Calculated properties

Boltzmann equation in PET-MAD, on a structure that the potential relaxed and DFT didn't predicts that SrIn2P2 in No. 194 (temperature: 300) has a share of the lattice thermal conductivity that is tunnelling between modes at 300 K by the Boltzmann equation in a learned potential of 2.00 %, a share of the heat-carrying phonons' scattering that is by four-phonon collisions at 300 K by the Boltzmann equation in a learned potential of 6.5 %, a free path beyond which half of the heat is carried at 300 K by the Boltzmann equation in a learned potential of 47.5 nm, a lattice thermal conductivity along a at 300 K by the Boltzmann equation in a learned potential of 7.27 W/(m K), a lattice thermal conductivity along b at 300 K by the Boltzmann equation in a learned potential of 7.27 W/(m K) and a lattice thermal conductivity along c at 300 K by the Boltzmann equation in a learned potential of 5.30 W/(m K).